DFT results

Within r²SCAN+rVV10 and r²SCAN, CdIn2SiAs4 in I-42m is found to have a max. thickness-shear k² of 0.1 %, a largest effective transverse piezoelectric coefficient of a clamped film of 0.09 C/m2 and a maximum piezoelectric energy-harvesting figure of merit (FOM) of 0.1 GPa.

ZnMgSe₂ in #160 was studied in r²SCAN+rVV10 and r²SCAN, where its max. thickness-shear k² equals 0.9 %, its largest effective transverse piezoelectric coefficient of a clamped film equals 0.18 C/m2 and its maximum piezoelectric energy-harvesting figure of merit (FOM) equals 0.4 GPa.